Calculated properties

compound  space group  theory  remark  result
trigonal In2AlNSb2  P3m1  MS0  -  volume of the unit cell (6 atoms) 155.4 Å³
NaYIn2Cl6  R3  r2SCAN  -  volume of the unit cell (hexagonal axes, 30 atoms) 888.0 Å³
orthorhombic IrVO4  Cmmm  r2SCAN  -  unit cell volume (Z = 2) 122.9 Å³
rutile-type ZrO2  P42/mnm  TM  -  conventional cell volume 77.57 Å³; number of formula units Z 2
AgCuS  Cmcm  PET-OMAD-S+D3(BJ) (machine-learned potential)  doubtful: it relaxed to a cell whose proportions differ from the given one's by over 8%  unit cell volume (Z = 4) 193.7 Å³; volume per atom 16.14 Å³
rhombohedral Na2TaNbS6  R3  PBE  -  cell volume (hexagonal axes) 655.6 Å³; number of formula units Z 3; volume per atom 21.85 Å³
rhombohedral VRuCoSi3  R3m  LDA  -  volume of the conventional unit cell (hexagonal axes) 245.9 Å³; number of formula units Z 3; volume per atom 13.66 Å³
orthorhombic FePt6  Immm  EAM (force field)  -  unit-cell volume (14 atoms) 201.6 Å³